Within r2SCAN+U, BaMoO3 (space group Fm-3m) is found to have a unit cell volume (Z = 8) of 548.0 Å³.
LuNiCuZn (space group R3m) was studied in BEEF-vdW, where its unit cell volume (hexagonal axes) equals 200.4 Å³ and its number of atoms in the cell equals 12.
Within PET-MAD-S 1.6 (machine-learned potential), Y2Pd6Si (space group R-3m) is found to have a unit cell volume (hexagonal axes, Z = 3) of 473.6 Å³.
4H-Au (space group P63/mmc) was studied in LDA+SOC, where its unit cell volume equals 65.83 Å³ and its number of atoms in the cell equals 4.
(NO)(PF6) (space group Pc) was studied in r2SCAN+rVV10, where its unit cell volume equals 207.4 Å³ and its number of formula units Z equals 2.
Within r2SCAN0, CrOCl (space group Pmmn) is found to have a unit cell volume of 98.46 Å³, a number of formula units Z of 2 and a volume per atom of 16.41 Å³.
Within r2SCAN+D3(BJ)-ATM, post-perovskite MgGeO3 (space group Cmcm) is found to have a unit cell volume of 180.6 Å³ and a number of atoms in the cell of 20.
CaAl2S4 (space group I4/m) was studied in r2SCAN, where its unit cell volume equals 334.6 Å³, its number of formula units Z equals 2 and its volume per atom equals 23.90 Å³.
Mg4GaSn5 (space group P4/mmm) was studied in SevenNet-0 (machine-learned potential), where its unit cell volume equals 240.6 Å³ and its number of atoms in the cell equals 10.
Ti2Ge2O7 (space group C2/m) was studied in PBEsol, where its unit cell volume (22 atoms) equals 260.5 Å³.
Cs2ScRuO6 (space group Fm-3m) was studied in PBEsol, where its unit cell volume equals 543.7 Å³ and its number of atoms in the cell equals 40.
LiInSe2 (space group R-3m) was studied in PBEsol, where its unit cell volume (hexagonal axes, 12 atoms) equals 253.3 Å³.